Calculated properties

According to DFT (r2SCAN), a two-dimensional crystal of MoSTe (space group No. 44) (thickness of 2 layers) has a surface EA of 4.0 eV.
According to r²SCAN+U, a Mn2CaO4 marokite(010) slab (terminated by 2 O over 2 Mn, from the bulk band edges) has a surface EA of 4.7 eV.
According to DFT (r2SCAN), a B2O3-II(010) slab (film thickness 9.2 Å) has a surface EA of 0.9 eV.
According to hybrid DFT (HSE06), a ZnHgS2(112) slab (space group No. 115) (terminated by S over HgZn, from the bulk band edges) has a surface EA of 4.7 eV.
At the DFT (r2SCAN) level, an AuRbO(110) slab (space group No. 139) (terminated by Rb2AuO2 over 2 Au, from the bulk band edges) shows a surface EA of 1.6 eV.
At the hybrid DFT (HSE06) level, a Ca2NBr(10-14) slab (space group No. 166) (terminated by Ca over NBr, from the bulk band edges) shows a surface EA of 0.8 eV.
At the DFT (PBEsol) level, the (001) surface of ZnMoO4 (space group P2/c) (7.3 Å film) shows a surface EA of 5.3 eV.
According to DFT (r2SCAN), an InY3O6(10-11) slab (space group No. 148) (terminated by a half layer of In over YO, from the bulk band edges) has a surface EA of 1.7 eV.